Ca2YMgSe4 in P2/m / r2SCAN / electric field gradient Vzz at Y 1.16 ×10²¹ V/m² / electric field gradient asymmetry η at the yttrium nucleus 0.67 / electric field gradient Vzz at Mg 0.22 ×10²¹ V/m² / electric field gradient asymmetry η at the magnesium nucleus 0.64 / Mg quadrupolar coupling constant CQ (absolute value) 1.06 MHz / frequency of the uppermost Mg NQR line 0.297 MHz